Simulation summary

At the r2SCAN+SOC level, cubic La₄BiSb₃ (lanthanum bismuth antimonide) (space group Pm3̄m, No. 221) shows a volume of the conventional unit cell of 284.7 Å³ and a number of formula units Z of 1.